Simulation summary

| Crystal | Symmetry | Case | Functional | Result |
|---|---|---|---|---|
| K2LiGaBi2 | Ibam, no. 72 | - | r2SCAN+rVV10 | electron effective mass along a 0.43 m_e; electron effective mass along b 1.1 m_e; effective mass of electrons along the crystallographic c axis 1.5 m_e |
| AgScV2O7 | C2, no. 5 | at 300 K | r2SCAN | 3rd-order/2nd-order force ratio in percent for thermal displacements with classical statistics 16; percentage of the inverse lifetime of heat-carrying phonons due to four-phonon collisions 23; 100 × κ_C/(κ_P + κ_C) 33 |
| Mg2Ni3Ge | R-3m, no. 166 | - | r2SCAN | elastic constant C11 230 GPa; elastic constant C12 68.5 GPa; elastic constant C13 80.7 GPa; elastic constant C33 272 GPa; elastic constant C44 65.2 GPa; elastic constant C14 13.3 GPa |
| Pd3NiAu2 | P4/mmm, no. 123 | on the lattice of Pd3NiCu2 | PBEsol+DMFT | largest long-lived d-shell local moment in the paramagnetic state 0.722 Bohr magnetons; max. instantaneous d moment 1.059 Bohr magnetons |